Computed values

DFT-PBEsol gives trigonal GaAlAs2 (No. 156) a unit cell volume of 91.22 Å³, a number of formula units Z of 1 and a volume per atom of 22.81 Å³. DFT-r2SCAN predicts that NaCu2VSe4 (P-42m) has a unit cell volume (Z = 1) of 220.0 Å³. DFT-r2SCAN predicts that orthorhombic Sc3AlN4 (No. 31) has a unit cell volume of 183.5 Å³, a number of formula units Z of 2 and a volume per atom of 11.47 Å³. DFT-PBEsol predicts that Cd2InAlO5 (P63/mmc) has a unit cell volume (Z = 2) of 235.0 Å³. DFT-PBEsol gives tetragonal Ba3Hf3Al2 (No. 115) a unit cell volume of 222.3 Å³ and a number of formula units Z of 1. r2SCAN+rVV10 gives cubic La3Po4 (No. 220) a unit cell volume (28 atoms) of 969.1 Å³ and a volume per atom of 34.61 Å³. MACE-MPA-0 (machine-learned potential) predicts that tetragonal Sc4ZrRh5 (No. 123) has a unit cell volume (Z = 1) of 170.6 Å³. TM gives hexagonal PtAg5 (No. 189) a unit cell volume (6 atoms) of 98.71 Å³. r2SCAN+D3(BJ)-ATM predicts that CdVO3 (Cmcm) has a unit cell volume of 320.9 Å³ and a number of formula units Z of 4. PET-OMat-S (machine-learned potential) predicts that tetragonal InGeSbTe4 (No. 119) has a unit cell volume (14 atoms) of 445.6 Å³. optB88-vdW gives hexagonal Y4As2S3 (No. 187) a unit cell volume of 230.1 Å³ and a number of formula units Z of 1. DFT-r2SCAN gives monoclinic In2MnZr2Se6 (No. 12) a unit cell volume (Z = 2) of 593.4 Å³.